B2 ZnEr [Pm-3m, cubic] / PBE (remark: another spin order may be lower) / magnetic moment 2.43 μB/formula unit
cubic Laves phase PuNi2 [Fd-3m, cubic] / r²SCAN / net magnetic moment per formula unit 0.00 μB
Fe2Ni3Ir2 [C2/m] / r²SCAN / net magnetic moment per formula unit 8.70 μB
NiPd5Ag2 [P2/m, monoclinic] / r²SCAN (remark: another spin order may be lower) / total magnetic moment 2.09 μB per formula unit
Al2SiSe [I-42d, tetragonal] / HSE06 / total magnetic moment 0.00 μB per formula unit
HgIn2Te3Se [P1, triclinic] / r²SCAN+rVV10 / net moment 0.00 μB per formula unit
AlW2O6 [P42/mnm, tetragonal] / r²SCAN / magnetic moment 0.00 μB per formula unit
NaPtRhO4 [Imma, orthorhombic] / r²SCAN / magnetic moment 0.00 μB per formula unit